Calculated properties

When L10 PdFe is calculated with GGA-PBE, the unit-cell volume (Z = 1) is 27.70 Å³.

We ran r²SCAN on Ti3TaO8 (P2/m) and found that its cell volume is 130.2 Å³ and its number of formula units Z is 1.

We ran r²SCAN on Pt2TiSi (Cmcm) and found that its unit cell volume (Z = 4) is 240.2 Å³.

When SnSe2O6 (Pa-3) is calculated with GGA-PBEsol, the unit cell volume is 558.1 Å³, the number of atoms in the cell is 36 and the volume per atom is 15.50 Å³.

We ran r²SCAN+rVV10 on BiBa2S3 (Immm) and found that its volume of the unit cell is 359.3 Å³ and its number of atoms in the cell is 12.

When V4NbTi (F-43m) is calculated with SevenNet-0 (machine-learned potential), the unit cell volume is 360.4 Å³ and the number of formula units Z is 4.

We ran r²SCAN+rVV10 on HfIn31Te16S32 (P1) and found that its cell volume (Z = 1) is 2478 Å³ and its volume per atom is 30.97 Å³.

When Fe2MnO4 (Cm) is calculated with r²SCAN+U, the unit cell volume (28 atoms) is 308.6 Å³ and the volume per atom is 11.02 Å³.

We ran PET-OMat-S (machine-learned potential) on Ru2PtNi (P3m1) and found that its unit cell volume is 54.58 Å³ and its number of atoms in the cell is 4.

When ZrHf3S5Se3 (P3m1) is calculated with PET-OMAD-S+D3(BJ) (machine-learned potential), the cell volume is 252.7 Å³, the number of formula units Z is 1 and the volume per atom is 21.06 Å³.

When V2CH2 (P-3m1) is calculated with r²SCAN, the volume of the conventional unit cell is 36.50 Å³ and the number of formula units Z is 1.

We ran r²SCAN+U on Bi7Fe3Ti3O21 (Cm) and found that its unit cell volume (68 atoms) is 893.5 Å³ and its volume per atom is 13.14 Å³.